Simulation summary

At the r2SCAN level, tetragonal CaGeP₂ [No. 122] shows a Ge 4s orbital occupancy per atom of 1.2, an occupied Ge 4s band center relative to the valence band maximum of -10.34 eV, a Ge 4p orbital occupancy per atom of 2.5, a P 3p orbital occupancy per atom of 4.1 and an occupied P 3p band center relative to the valence band maximum of -2.75 eV.
According to r2SCAN, ZrFe2P2 [P-3m1] has a Zr 4d orbital occupancy per atom of 3.2, a barycentre of the filled part of the Zr 4d band referenced to the Fermi energy of -3.21 eV, a Fe 3d orbital occupancy per atom of 6.9, a barycentre of the filled part of the Fe 3d band referenced to the Fermi energy of -2.58 eV, a P 3p orbital occupancy per atom of 3.9 and a barycentre of the filled part of the P 3p band referenced to the Fermi energy of -4.75 eV.
According to r²SCAN+U, triclinic ZnMnP₂O₇ [No. 2] has an O 2p orbital occupancy per atom of 5.1 and an occupied O 2p band center relative to the valence band maximum of -4.28 eV.
According to r2SCAN, triclinic La₂Y₃Co [No. 2] has a Co 3d orbital occupancy per atom of 7.9 and a barycentre of the filled part of the Co 3d band referenced to the Fermi energy of -1.68 eV.
At the r2SCAN level, orthorhombic LaSc₄Si₄ [No. 19] shows a Si 3p orbital occupancy per atom of 3.2 and a barycentre of the filled part of the Si 3p band referenced to the Fermi energy of -2.59 eV.
According to r2SCAN, monoclinic PbCuPuS₃ [No. 11] has a Pu 5f orbital occupancy per atom of 5.4, an occupied Pu 5f band center relative to the valence band maximum of -0.82 eV, a S 3p orbital occupancy per atom of 4.6 and an occupied S 3p band center relative to the valence band maximum of -3.55 eV.
At the r²SCAN+rVV10 level, monoclinic Rb₃HoSc₂S₆ [No. 12] shows a Rb 4p orbital occupancy per atom of 6.0, an occupied Rb 4p band center relative to the valence band maximum of -10.48 eV, a Ho 5d orbital occupancy per atom of 1.8, a Sc 3d orbital occupancy per atom of 1.5, a S 3p orbital occupancy per atom of 5.0 and an occupied S 3p band center relative to the valence band maximum of -1.69 eV.
According to r2SCAN, V6GeAs [Pm-3] has an As 4s orbital occupancy per atom of 1.5, a barycentre of the filled part of the As 4s band referenced to the Fermi energy of -12.49 eV, an As 4p orbital occupancy per atom of 3.8 and a barycentre of the filled part of the As 4p band referenced to the Fermi energy of -4.79 eV.
According to r2SCAN, orthorhombic ZrNiGa₂ [No. 63] has a Ga 4p orbital occupancy per atom of 2.4 and a barycentre of the filled part of the Ga 4p band referenced to the Fermi energy of -3.77 eV.
According to r²SCAN+rVV10, monoclinic Sr₃LaY₂Te₆ [No. 12] has a La 5d orbital occupancy per atom of 2.3, a La 4f orbital occupancy per atom of 0.2, a barycentre of the filled part of the La 4f band referenced to the Fermi energy of -2.55 eV, an Y 4d orbital occupancy per atom of 2.1, a Te 5s orbital occupancy per atom of 1.7 and a barycentre of the filled part of the Te 5s band referenced to the Fermi energy of -12.43 eV.
At the r2SCAN level, monoclinic FrCo₅Se₈ [No. 12] shows a Co 3d orbital occupancy per atom of 7.7, a barycentre of the filled part of the Co 3d band referenced to the Fermi energy of -1.95 eV, a Se 4p orbital occupancy per atom of 4.5 and a barycentre of the filled part of the Se 4p band referenced to the Fermi energy of -3.81 eV.
According to r2SCAN, La2NiPtC [P4/mmm] has a La 5d orbital occupancy per atom of 2.0, a barycentre of the filled part of the La 5d band referenced to the Fermi energy of -2.74 eV, a La 4f orbital occupancy per atom of 0.2, a barycentre of the filled part of the La 4f band referenced to the Fermi energy of -2.24 eV, a Ni 3d orbital occupancy per atom of 8.6 and a barycentre of the filled part of the Ni 3d band referenced to the Fermi energy of -2.45 eV.
According to r2SCAN, trigonal Zr₃Co₈Au [No. 156] has a Zr 4d orbital occupancy per atom of 3.2, a barycentre of the filled part of the Zr 4d band referenced to the Fermi energy of -2.65 eV, a Co 3d orbital occupancy per atom of 7.8, a barycentre of the filled part of the Co 3d band referenced to the Fermi energy of -2.61 eV, an Au 5d orbital occupancy per atom of 9.6 and a barycentre of the filled part of the Au 5d band referenced to the Fermi energy of -5.36 eV.
At the r2SCAN level, tetragonal ordered Sc₃Ga₀.₂₅Al₀.₇₅ [No. 123] shows an Al 3p orbital occupancy per atom of 2.8 and a barycentre of the filled part of the Al 3p band referenced to the Fermi energy of -1.84 eV.
According to r2SCAN, Sc4Pd2AgZn [R-3m] has a Zn 3d orbital occupancy per atom of 9.9 and a barycentre of the filled part of the Zn 3d band referenced to the Fermi energy of -7.33 eV.
At the r2SCAN level, tetragonal YNiGa₃ [No. 119] shows an Y 4d orbital occupancy per atom of 2.1, a barycentre of the filled part of the Y 4d band referenced to the Fermi energy of -2.34 eV, a Ni 3d orbital occupancy per atom of 8.9, a barycentre of the filled part of the Ni 3d band referenced to the Fermi energy of -1.58 eV, a Ga 4s orbital occupancy per atom of 1.0 and a barycentre of the filled part of the Ga 4s band referenced to the Fermi energy of -7.35 eV.